Simulation summary

Pt₆NiFe (P4/mmm) by r²SCAN => real permittivity ε′ at 633 nm -13, imaginary permittivity ε″ at 633 nm 31
Ni₂VP₃ (Pmc2₁) by r²SCAN => real permittivity ε′ at 633 nm 5.3, imaginary permittivity ε″ at 633 nm 18